{"formula": "Mg6PdGa", "sg": "I4/mmm, #139", "xc": "r2SCAN", "plasma frequency [eV]": 6.30, "rms Fermi velocity [×10⁵ m/s]": 10.3, "resistivity times mean free path [×10⁻¹⁶ Ω m²]": 13.2, "lowest plasma frequency [eV]": 5.71, "highest plasma frequency [eV]": 6.57, "resistivity times mean free path along best axis [×10⁻¹⁶ Ω m²]": 12.2}
{"formula": "CaCu2SiS4", "sg": "I-42m, #121", "case": "+0.8% [100] uniaxial strain", "xc": "GW (G0W0 from r2SCAN)", "theoretical smallest direct gap [eV]": 2.815}
{"formula": "HgAsP", "sg": "R3m, #160", "xc": "r2SCAN+rVV10 and r2SCAN", "remark": "signs depend on the cell's orientation", "piezoelectric stress coefficient (e15) [C/m²]": -0.16, "piezoelectric stress coefficient (e22) [C/m²]": 0.00, "piezoelectric stress coefficient (e31) [C/m²]": 0.06, "piezoelectric stress coefficient (e33) [C/m²]": -0.22}
{"formula": "Pt2RhGe", "sg": "Fmmm, #69", "xc": "r2SCAN", "volume [Å³ per atom]": 14.8}
{"formula": "(001)-oriented LaAu3In4 surface", "sg": "P4/mmm, #123", "case": "terminated by half a plane of Au, with 2 In beneath", "xc": "r2SCAN", "outer atoms move out from slab middle (Au) [Å]": -0.45}
{"formula": "dehydroxylated pyrophyllite (Al2Si4O11)", "sg": "P-1, #2", "xc": "r2SCAN", "band gap's slope at 300 K (by vibrations at a fixed lattice) [meV/K]": -1.06, "band gap's zero point shift (by vibrations at a fixed lattice) [meV]": -874, "band gap's shift at 300 K (by vibrations at a fixed lattice) [meV]": -1037}
{"formula": "MgSiAsP", "sg": "P1, #1", "case": "P1 chemical order, 58% hetero-pairs", "xc": "SevenNet-0 (machine-learned potential)", "transverse speed of sound in a polycrystal [km/s]": 2.751, "elastic Debye temperature [K]": 325.3}
{"formula": "MnNi7", "sg": "Fm-3m, #225", "case": "-2.25% equibiaxial strain in (001), other strain components zero", "xc": "MEAM (force field)", "lowest optical phonon at the zone centre (negative if imaginary) [cm⁻¹]": 160.8}
{"formula": "Rh2AuSi", "sg": "P4/mmm, #123", "xc": "r2SCAN", "elastic constant (C11) [GPa]": 346, "elastic constant (C12) [GPa]": 153, "elastic constant (C13) [GPa]": 153, "elastic constant (C33) [GPa]": 276, "elastic constant (C44) [GPa]": 68.0, "elastic constant (C66) [GPa]": 47.2}
{"formula": "KAl2(PO4)2(OH)·4H2O", "sg": "Pba2, #32", "xc": "r2SCAN+rVV10", "elastic constant (C11) [GPa]": 116, "elastic constant (C12) [GPa]": 55.2, "elastic constant (C13) [GPa]": 17.6, "elastic constant (C22) [GPa]": 134, "elastic constant (C23) [GPa]": 37.6, "elastic constant (C33) [GPa]": 97.7}
{"formula": "NiInGaF6", "sg": "P312", "case": "(11-20) surface, ending in F over F and F", "xc": "r2SCAN+U", "empty surface states below conduction bottom [eV]": 0.47, "tensile surface stress averaged over directions [N/m]": 0.2}
{"formula": "Ni5Co2Pt4", "sg": "Cm, #8", "xc": "EAM (force field)", "volume [Å³ per atom]": 12.1}